SevenNet-l3i5 (machine-learned potential) gives CuInF4 [R-3m] a conventional cell volume (hexagonal axes, 18 atoms) of 231.8 Å³.
r2SCAN+rVV10 gives Ag3TaTe4 [P-43m] a conventional cell volume (Z = 1) of 256.4 Å³.
PET-OMat-S (machine-learned potential) predicts that ZrPb [I41/amd] has a unit cell volume of 194.6 Å³ and a number of atoms in the cell of 8.
MACE-MPA-0 (machine-learned potential) gives Si3C2Ge [Imm2] a unit-cell volume of 159.4 Å³ and a number of formula units Z of 2.
r2SCAN+U predicts that barium cuprate (BaCuO2) [P42/mmc] has a unit cell volume of 120.7 Å³, a number of atoms in the cell of 8 and a volume per atom of 15.09 Å³.
DFT-r2SCAN predicts that Be2PN3 [Cmc21] has a volume of the unit cell (24 atoms) of 187.4 Å³.
mBEEF gives Cs2SrF4 [I4/mmm] a cell volume V (Z = 2) of 347.0 Å³.
PET-OMAD-S (machine-learned potential) gives TaRu2Ti [Fm-3m] a unit cell volume (16 atoms) of 237.5 Å³ and a volume per atom of 14.84 Å³.